| formula | space group | theory | result |
|---|---|---|---|
| C$_{12}$H$_{21}$CuN$_{2}$Si | P$\bar{1}$, no. 2 | r²SCAN+rVV10 | energy above hull 152 meV/atom; cohesive energy 4.45 eV/atom; density 1.45 g/cm³ |
| LaLiNiSn | F$\bar{4}$3m, no. 216 | r2SCAN | energy above hull 74 meV/atom; cohesive energy 3.89 eV/atom; density 6.89 g/cm³; formation energy with spin-orbit coupling -0.539 eV/atom |